Formula  Space group  System  Theory  Remark  Result  expt.
La5In3S  P-1  -  r²SCAN  -  saturation magnetization 0.027 T; spin polarization at E_F 10 %  -
Sn6S2SeTe3  C2/m  (010) surface, 19.3 Å film  r²SCAN  -  work function φ 4.13 eV  -
ScNiP  Pnma, No. 62  mobile holes (h⁺)  r²SCAN + spin-orbit coupling  The undoped crystal's own electrons and holes change the coefficient by 10 μV/K or more up to 10²⁰ per cm³ at 300 K, up to 10²⁰ at 600 K and up to 10²¹ at 900 K, and the second set's often at heavier doping and lower temperature too. Those values, of which some even have their sign reversed, hang on the overlap, and on giving electrons and holes the same relaxation time. r2SCAN can close a real gap. HSE06 gives these bands no gap  Seebeck coefficient α for a doping density of 1e+18/cm³ at 900 K -39 μV/K; Seebeck coefficient α for a doping density of 1e+19/cm³ at 900 K -38 μV/K; Seebeck coefficient α for a doping density of 1e+20/cm³ at 900 K -24 μV/K; Seebeck coefficient α for a doping density of 1e+21/cm³ at 900 K 61 μV/K  -
ordered CaI1.5Cl0.5  C2/m, No. 12  -  r²SCAN+rVV10  -  I 5p orbital occupancy per atom 5.7; I 5p-band center vs. VBM (occupied states) -1.13 eV; Cl 3p orbital occupancy per atom 5.8; Cl 3p-band center vs. VBM (occupied states) -2.69 eV  -
Heusler Ni2HfSn  -  -  r²SCAN  -  T_c using a Morel–Anderson pseudopotential μ* of 0.10 1.6 K; T_c using a Morel–Anderson pseudopotential μ* of 0.16 0.53 K  -
Sc2NbB6  P6/mmm, No. 191  -  r²SCAN  -  C11 586 GPa; C12 48.0 GPa; C13 96.2 GPa; C33 431 GPa; C44 242 GPa  -
BaP6N12H4  Fmm2, No. 42  -  r²SCAN  -  conduction-band density-of-states effective mass 0.83 m0; conduction band effective density of states N_c at 300 K 1.9e+19 per cm³; energy separation between the two lowest conduction bands 0.15 eV; effective mass (holes) 4.3 m0; m_h* (DOS) 4.8 m0; effective valence band density of states (300 K) 2.7e+20 per cm³  -
Sr2Ag3Zn4Al  P-4m2, No. 115  -  r²SCAN  -  N(E_F) 0.52 per eV per atom  -
Mg3Zn4  P63/m  -  r²SCAN  metallic, and in good metals electrons carry most of the heat  bulk modulus divided by modulus of rigidity 3.60; longitudinal elastic wave velocity (v_l) 4.13 km s⁻¹; transverse sound velocity 1.86 km s⁻¹; v_m 2.10 km s⁻¹; Debye characteristic temperature 243 K; κ_ph,min 0.66 W/(m·K)  -
LaRhO3  Pnma  -  r²SCAN  -  vibrational free energy F_vib at T = 50 K 59 meV per atom; vibrational free energy F_vib at T = 100 K 57 meV per atom; vibrational free energy F_vib at T = 200 K 47 meV per atom; vibrational free energy F_vib at T = 298 K 28 meV per atom; vibrational free energy F_vib at T = 600 K -65 meV per atom; vibrational free energy F_vib at T = 1000 K -246 meV per atom  -
ZnTe  -  temperature: 300  r²SCAN  -  phonon thermal conductivity κ_ph in the direction where it is highest, from the Boltzmann equation with r2SCAN at 300 K 19.19 W/(m·K); isotope-pure κ_ph at T = 300 K, averaged over directions (BTE, r2SCAN) 20.02 W/(m·K); fractional four-phonon contribution to the inverse lifetime of heat-carrying phonons at 300 K from Boltzmann transport theory at the r2SCAN level 23.4 %; r2SCAN BTE mean free path Λ_50 at 50% thermal conductivity accumulation at 300 K 464.2 nm; lattice contribution to the thermal conductivity along a at 300 K (Boltzmann transport, r2SCAN functional) 19.19 W/(m·K); κ_ph(300 K) parallel to b from the Peierls–Boltzmann equation at the r²SCAN level 19.19 W/(m·K)  thermal conductivity = 0.18 W/(cm K) (300 K, lattice part)
BiRuSbO6  P-31c, No. 163  -  r²SCAN  -  ab-plane hole mass 2.3 m0; hole mass parallel to the c-axis 24 m0  -